K2Sc6Te9 (P6_3/mcm) was studied in r2SCAN+rVV10, where its unit cell volume equals 1058 Å³, its number of atoms in the cell equals 34 and its volume per atom equals 31.13 Å³. ScTiMn2Cu8Ga4 (I4/mmm) was studied in PET-OMat-S (machine-learned potential), where its unit cell volume equals 439.2 Å³ and its number of atoms in the cell equals 32. Within EAM (force field), hcp copper (P6_3/mmc) is found to have a unit cell volume of 23.80 Å³ and a number of atoms in the cell of 2. Within DFT-r2SCAN, CaSc5Pt6 (Cmmm) is found to have a unit cell volume of 436.1 Å³ and a number of atoms in the cell of 24. Within r2SCAN+rVV10, Ni2Ir2S5 (P2/c) is found to have a unit cell volume (Z = 8) of 1067 Å³. Cs2Sn2Se3 (P-1) was studied in r2SCAN+rVV10, where its unit cell volume equals 266.8 Å³ and its number of formula units Z equals 1. Within DFT-r2SCAN, LuInO3 (Ibca) is found to have a unit cell volume of 1083 Å³ and a number of formula units Z of 16. Within vdW-DF2, BeHg3S4 (I-42m) is found to have a unit cell volume of 400.5 Å³ and a number of atoms in the cell of 16.